DFT results

| Formula | Space group | Theory | Result |
|---|---|---|---|
| Sb2Te3(0001) [R-3m]/WS2(0001) [P63/mmc] interface | - | r2SCAN+rVV10 with HSE06 band edges | valence band offset ΔE_v (positive if lower in WS2) 0.660 eV; conduction band offset ΔE_c (positive if lower in WS2) -0.632 eV |
| monoclinic NiMnAs6 | C2/m | r²SCAN | largest on-site spin moment (sphere-integrated) 2.73 μ_B; avg. spin splitting (VBM − 1 eV to VBM) 0.121 eV; average spin splitting in the lowest 1 eV of unoccupied states 0.085 eV; total energy of the lowest non-AM ordering minus that of the lowest AM ordering 20 meV per magnetic atom |